We ran rev-vdW-DF2 on the (100) facet of TiS in I4₁md, #109 (11.2 Å thick film) (remark: doubtful: it includes the strain energy of another functional's geometry) and found that its surface energy γ is 2.12 J/m².

We ran r2SCAN+rVV10 with HSE06 band edges on Pm-3m SrTiO3(100) on I41/a BaMoO4(001) and found that its valence band offset ΔEv (positive if lower in BaMoO₄) is 1.60 eV and its conduction band offset ΔEc (positive if lower in BaMoO₄) is -0.590 eV.

We ran r2SCAN+rVV10 shifted to the HSE06 gap on PdSeO₃ in P2₁/m, #11 and found that its energy at which direct absorption first reaches 1 per micrometre is 3.37 eV, its calculated E_onset − Eg is 0.52 eV, its energy at which direct absorption first reaches 10 per micrometre is 3.58 eV, its direct optical absorption coefficient α at λ = 589 nm is 0.00 per μm and its theoretical maximum power conversion efficiency of a 0.5 μm thick solar cell from direct absorption is 1.7 %.

We ran r2SCAN with spin–orbit coupling on Na3BiMg2O6 in C2/m and found that its valence-band spin-splitting energy is 0.00 meV, its valence-band linear Rashba/Dresselhaus spin-splitting coefficient is 0.00 eV Å, its conduction-band spin splitting is 0.00 meV and its spin-splitting strength α in the conduction band is 0.00 eV Å.

When TiCoPdSn in I-4m2, #119 is calculated with r²SCAN, the local magnetic moment on Ti is -0.23 Bohr magnetons, the local magnetic moment on Co is 1.53 Bohr magnetons and the local magnetic moment on Pd is 0.06 Bohr magnetons.

We ran r²SCAN on Mg3Ni2Ga2 in Pbcm and found that its calculated band-gap energy is 0.00 eV.

We ran r2SCAN+rVV10 on Cs₂HgSe₂ in Pbam, #55 and found that its E_form is -1.05 eV atom⁻¹.

We ran r²SCAN on Ca₃Ga₂P₄ in C2/c, #15 and found that its b-axis electron effective mass is 0.59 m0, its electron effective mass at 3° from the a axis is 0.59 m0 and its effective electron mass at 3° to the ab-plane normal is 1.1 m0.